crystal	symmetry	functional	result
monoclinic Y2InBN4	Cm	r2SCAN+rVV10	unit-cell volume (Z = 2) 279.2 Å³
Ba3La	Pm-3m	DFT-LDA	cell volume V (4 atoms) 178.0 Å³
orthorhombic CsYZnTe2S	Cmcm	r2SCAN meta-GGA	volume of the conventional unit cell 786.2 Å³; number of formula units Z 4
rhombohedral CdInSbTe	R3m	PBEsol0	conventional cell volume (hexagonal axes, 12 atoms) 406.0 Å³; volume per atom 33.83 Å³
trigonal Sn5As2Te2	P-3m1	r2SCAN+rVV10	unit cell volume 251.5 Å³; number of atoms in the cell 9
trigonal Zn3CdAs8	P-3m1	DFT (PBEsol)	volume of the unit cell 229.6 Å³; number of formula units Z 1
tetragonal TaNi6Al	P4/mmm	MACE-MPA-0 (machine-learned potential)	cell volume V 94.54 Å³; number of atoms in the cell 8; volume per atom 11.82 Å³
tetragonal Ta8V	I4/mmm	r2SCAN meta-GGA	unit cell volume (18 atoms) 317.3 Å³; volume per atom 17.63 Å³
Ba4AlBi8	Pmm2	r2SCAN+rVV10	cell volume (Z = 1) 461.2 Å³; volume per atom 35.48 Å³
Ag3Sn4	R-3m	DFT (PBEsol)	volume of the unit cell (hexagonal axes, 21 atoms) 466.4 Å³
cubic Pt4InSn7	P-43m	r2SCAN meta-GGA	conventional cell volume 269.9 Å³; number of atoms in the cell 12
rhombohedral TaNb2Be9	R-3m	r2SCAN meta-GGA	unit cell volume (hexagonal axes) 376.2 Å³; number of formula units Z 3